Calculated properties

With DFT-r2SCAN, we obtain for Cd3CoFeCr7S16 in P6_3mc a K0 of 86 GPa. Calculations on Ag3NiF6 in P2_1/c with r²SCAN+U yield an Ag 4d electron count per atom (filled states) of 9.7, an occupied Ag 4d band centre relative to the VBM of -1.31 eV, a Ni 3d electron count per atom (filled states) of 8.1, an occupied Ni 3d band centre relative to the VBM of -2.54 eV, a F 2p electron count per atom (filled states) of 5.7 and an occupied F 2p band centre relative to the VBM of -3.89 eV. Calculations on Ir2CoAl3 in P4/mmm with DFT-r2SCAN yield a lattice constant a of 2.952 Å and a c of 8.789 Å. With DFT (LDA), we obtain for Sc substituting for Ta in L12 TaIr3 in Pm-3m (1 in 8) (remark: doubtful: it includes the strain energy of another functional's geometry) an energy of substitution of -0.31 eV. Calculations on holes in the valence band of BaCaMgAsP in Cmc2_1 with r²SCAN with spin–orbit coupling (remark: The undoped crystal's own electrons and holes change the coefficient by 10 μV/K or more up to 10¹⁸ per cm³ at 900 K, and the second set's often at heavier doping and lower temperature too. Those values hang on the gap, and on giving electrons and holes the same relaxation time. r2SCAN usually makes a gap too narrow. HSE06 gives these bands a gap of 1.29 eV) yield a Seebeck coefficient α for a doping density of 1e+18/cm³ at room temperature of 436 uV/K, a Seebeck coefficient α for a doping density of 1e+19/cm³ at room temperature of 246 uV/K, a Seebeck coefficient α for a doping density of 1e+20/cm³ at room temperature of 104 uV/K and a Seebeck coefficient α for a doping density of 1e+21/cm³ at room temperature of 29 uV/K. Calculations on YbFe6Ga6 in Immm with DFT-r2SCAN yield a ΔHf of -0.24 eV per atom. With r²SCAN with HSE06 band edges, we obtain for interstitial O in La3YO6 in R-3 (in the growth that favours it most) an E_form at the VBM (q = +2) of 1.67 eV, an E_form at the VBM (q = +1) of 1.49 eV, an E_form at the VBM (q = 0) of 1.48 eV, an E_form at the VBM (q = -1) of 3.94 eV and an E_form at the VBM (q = -2) of 5.47 eV. Calculations on MgSiS3 in P2_1/m with r²SCAN+rVV10 shifted to the HSE06 gap yield a direct optical absorption onset E_onset at 1 μm⁻¹ of 3.31 eV, a calculated offset of the absorption onset above the band gap of 0.31 eV, a direct optical absorption onset E_onset at 10 μm⁻¹ of 4.78 eV, a direct-transition absorption coefficient α(589 nm) of 0.00 per μm and a maximum theoretical PV efficiency for a 0.5-micrometer-thick absorber (direct absorption only) of 1.7 %. With DFT-r2SCAN, we obtain for FeIr4CuGa2 in P4/mmm a shear modulus G of 100 GPa, a Young's modulus (Y) of 266 GPa, a negative ratio of transverse to axial strain of 0.33, a density of 15.8 g/cm3, a bulk modulus of 255 GPa and a universal elastic anisotropy index of 0.61. With r²SCAN+rVV10, we obtain for Pb3Po2Br2 in C2/m an effective mass of electrons of 0.22 m_0. With DFT-r2SCAN, we obtain for CaAg4Au8 in I4/mmm an average volume per atom of 19.0 Å3/atom. Calculations on AuGe in P63/mmc with DFT-HSE06 yield a lowest Γ-point phonon frequency excluding acoustic modes (imaginary reported as negative) of 37.22 cm^-1. Calculations on Ba5SrZn4 in P4/mmm with DFT-r2SCAN yield an ε2 at 3 eV excluding the intraband (Drude) term of 3.0 and an ε2 at 5 eV excluding the intraband (Drude) term of 2.5. Calculations on holes in YCuSnSe2S in Cmcm with HSE06 with spin–orbit coupling yield a Seebeck coefficient α for a doping density of 1e+18/cm³ at 600 K of 658 uV/K, a Seebeck coefficient α for a doping density of 1e+19/cm³ at 600 K of 462 uV/K, a Seebeck coefficient α for a doping density of 1e+20/cm³ at 600 K of 283 uV/K and a Seebeck coefficient α for a doping density of 1e+21/cm³ at 600 K of 133 uV/K. Calculations on LiMnAs2O7 in P1 with r²SCAN+U yield a paramagnetic Curie temperature θp of -14 K. Calculations on Al2VF9 in P-3m1 with r²SCAN+U yield a net magnetization of 0.17 μ_B/atom. Calculations on Rh2Bi2SeS in P2_1 with r²SCAN+SOC yield a ΔE_mix vs. P213 RhBiSe and P213 RhBiS of 8.437 meV atom⁻¹. Calculations on MgCoCm2O6 in P2_1/c with r²SCAN+U (remark: One compound that might be among its lowest competing phases, Co3Cm4O10 (structure by analogy, space group P2_1/c, with 68 atoms in its primitive cell), went uncalculated, so the energy above the hull may be too low) yield a hull distance of 34 meV atom⁻¹. Calculations on Te in R-3 with DFT-HSE06 yield a lowest Γ-point phonon frequency excluding acoustic modes (imaginary reported as negative) of 55.91 cm^-1. Calculations on Y3Ag2Zn4 in C2/m with DFT-r2SCAN yield a reflectance (λ = 450 nm) of 39 %, a reflectance (λ = 550 nm) of 64 %, a reflectance (λ = 633 nm) of 71 % and a reflectance (λ = 650 nm) of 72 %. With DFT-r2SCAN, we obtain for the BaAsF(001) surface in Cmcm (10.8-Å-thick slab) an E_surf of 0.43 J/m². Calculations on Nb2CoIrGe2 in Pm with DFT-r2SCAN yield a mean Bader charge on niobium atoms of 1.38 e, a mean Bader charge on cobalt atoms of -0.81 e, a mean Bader charge on iridium atoms of -1.51 e and a mean Bader charge on germanium atoms of -0.21 e. Calculations on SrSn5Br12 in C2/m with r²SCAN+rVV10 yield a hull distance of 53 meV atom⁻¹, a cohesive energy Ec of 3.10 eV per atom, a density of 4.42 g/cm3 and a spin-orbit-corrected formation energy per atom of -1.034 eV per atom. Calculations on Fe in Cmcm with r²SCAN with spin–orbit coupling yield a spin magnetization of 2.69 T. When Fe (bcc, Im-3m) is measured, the saturation magnetisation is 2.2 T.